DFT results

Pm-3m ScAl3(110) on P-3m1 CaMg2N2(10-11) was studied in r2SCAN+rVV10 (remark: this method failed a lab check: work of separation), where its interface separation energy equals 1.21 J m-2.
Within r2SCAN+rVV10, P63mc CdBr2(0001) [4H polytype] on P-1 In4Sn3O12(001) is found to have an interface separation energy of 0.265 J m-2, a shortest film–substrate distance of 3.00 angstrom and an interface dipole Δ of -0.436 eV.
Within r2SCAN+rVV10, the interface between CuPd(110) and NaF(110) (remark: this method failed a lab check: a work of adhesion's change between two substrates) is found to have a work of interfacial separation per unit area of 0.64 J m-2, a work of adhesion Wad (at most 2γ_metal) of 0.64 J m-2 and a Young's contact angle of 132 deg.
Cu3NbSe4(110) grown on WSe2(0001) was studied in r2SCAN+rVV10, where its interface separation energy equals 0.33 J m-2, its shortest film–substrate distance equals 2.37 angstrom and its interface dipole Δ equals 0.55 eV.
Within r2SCAN+rVV10, P21/m Zn3Mo2O9(001) on P63/m Si3N4(10-10) is found to have an interface separation energy of 2.52 J m-2, a shortest film–substrate distance of 1.64 angstrom and an interface dipole Δ of -0.90 eV.
Within r2SCAN+rVV10, PrH2(111) grown on Ge(111), coincidence cell 3 (remark: this method failed a lab check: work of separation) is found to have an interface separation energy of 1.89 J m-2.
P63/mmc SrAgP(10-12) on P41212 MgAs4(101) was studied in r2SCAN+rVV10, where its interface separation energy equals 1.18 J m-2, its shortest film–substrate distance equals 2.36 angstrom and its interface dipole Δ equals -1.25 eV.
ZrW2(110) grown on Pd16S7(110) was studied in r2SCAN+rVV10, where its interface separation energy equals 4.95 J m-2 and its shortest film–substrate distance equals 2.38 angstrom.
Within r2SCAN+rVV10, Au(001) on Ti-ended TiB2(0001) (aluminium diboride structure) is found to have a work of interfacial separation per unit area of 4.32 J m-2, a work of adhesion Wad (at most 2γ_metal) of 2.79 J m-2, a Young's contact angle of 0 deg and an interfacial separation of 2.12 angstrom.
F-43m ZnS(110) on R-3 MgPdF6(01-12) was studied in r2SCAN+rVV10, where its interface separation energy equals 0.56 J m-2, its shortest film–substrate distance equals 2.03 angstrom and its interface dipole Δ equals -1.16 eV.
I4/mmm In(101) on Fm-3m Pd(111), fit 2 was studied in r2SCAN+rVV10, where its interface separation energy equals 3.27 J m-2, its shortest film–substrate distance equals 2.55 angstrom and its Φ(film) − Φ(substrate) equals -1.35 eV.
Within r2SCAN+rVV10, Pa-3 RuTe2(100) on I-42d ZnSnSb2(100) is found to have an interface separation energy of 0.88 J m-2, a shortest film–substrate distance of 2.60 angstrom and an interface dipole Δ of 0.13 eV.